Calculated properties

Within DFT (r2SCAN), Zn2InN (P1) is found to have a unit cell volume (80 atoms) of 1234 Å³.
monoclinic MgIn2SeS3 (C2/m, monoclinic) was studied in r2SCAN+rVV10, where its unit cell volume equals 639.5 Å³ and its number of atoms in the cell equals 28.
rhombohedral ZrHSeI (R3m, rhombohedral) was studied in r2SCAN+rVV10, where its unit cell volume (hexagonal axes) equals 250.1 Å³, its number of formula units Z equals 3 and its volume per atom equals 20.84 Å³.
Within DFT-PBEsol, tetragonal Al3NbMo4 (P4/mmm, tetragonal) is found to have a unit cell volume of 123.8 Å³, a number of atoms in the cell of 8 and a volume per atom of 15.48 Å³.
trigonal ordered Sn1.5Ge0.5C (P3m1, trigonal) was studied in PET-MAD-S 1.6 (machine-learned potential), where its unit cell volume (12 atoms) equals 235.0 Å³.
Within r2SCANh, triclinic Bi17Sc6GaO36 (P1, triclinic) is found to have a unit cell volume of 939.6 Å³ and a number of atoms in the cell of 60.
trigonal Hg2ZnS3 (P3m1, trigonal) was studied in Stillinger-Weber (force field), where its unit cell volume equals 139.2 Å³, its number of atoms in the cell equals 6 and its volume per atom equals 23.20 Å³.
Within DFT (r2SCAN), Li3ClIBr (Cc) is found to have a unit cell volume (24 atoms) of 618.8 Å³.
triclinic InGaAl2B2Sb6 (P1, triclinic) was studied in DFT (r2SCAN), where its unit cell volume equals 313.7 Å³, its number of atoms in the cell equals 12 and its volume per atom equals 26.14 Å³.
cubic Rb6SbO5Cl (F-43m, cubic) was studied in r2SCAN+rVV10, where its unit cell volume (Z = 4) equals 1447 Å³.
trigonal RaFeO3 (P-3m1, trigonal) was studied in r2SCAN+U, where its unit cell volume equals 148.8 Å³ and its number of formula units Z equals 2.
Within r2SCAN+D3(BJ)-ATM, tetragonal GaTaO4 (I4_1md, tetragonal) is found to have a unit cell volume (24 atoms) of 259.2 Å³.
tetragonal Sr2SeH2 (I4/mmm, tetragonal) was studied in DFT-PBEsol, where its unit cell volume (10 atoms) equals 194.9 Å³ and its volume per atom equals 19.49 Å³.
orthorhombic NaBeN (Cmce, orthorhombic) was studied in DFT (r2SCAN), where its unit cell volume (24 atoms) equals 259.0 Å³ and its volume per atom equals 10.79 Å³.
CaPdAs (P-6m2) was studied in AM05, where its unit cell volume equals 61.68 Å³, its number of formula units Z equals 1 and its volume per atom equals 20.56 Å³.
Within PET-MAD-S 1.6 (machine-learned potential), orthorhombic ordered SrMg0.5Zn0.5 (Cmmm, orthorhombic) is found to have a unit cell volume (8 atoms) of 263.5 Å³.
Within DFT (r2SCAN), rhombohedral Ba2SrTeO6 (R-3, rhombohedral) is found to have a unit cell volume (hexagonal axes, 30 atoms) of 477.3 Å³.
Ge2Sn2S3Se (Cm) was studied in N12, where its unit cell volume (16 atoms) equals 372.3 Å³ and its volume per atom equals 23.27 Å³.
Within SevenNet-0 (machine-learned potential), hexagonal Nd3Pt2In3 (P-62m, hexagonal) is found to have a unit cell volume of 203.7 Å³ and a number of atoms in the cell of 8.
cubic Mo6GaP (Pm-3, cubic) was studied in DFT-PBE, where its unit cell volume equals 118.4 Å³, its number of formula units Z equals 1 and its volume per atom equals 14.80 Å³.
LaNiSnH2 (P63/mmc) was studied in r2SCAN+rVV10, where its unit cell volume equals 146.0 Å³, its number of atoms in the cell equals 10 and its volume per atom equals 14.60 Å³.
monoclinic H2FeSeO5 (C2/c, monoclinic) was studied in MACE-MPA-0 (machine-learned potential), where its unit cell volume equals 421.4 Å³ and its number of formula units Z equals 4.
Within DFT-PBE, orthorhombic HfTi2TaSi4 (Pmmm, orthorhombic) is found to have a unit cell volume (Z = 1) of 125.9 Å³.
Within PET-OMat-S (machine-learned potential), AuLi (P63/mmc) is found to have a unit cell volume (4 atoms) of 77.36 Å³.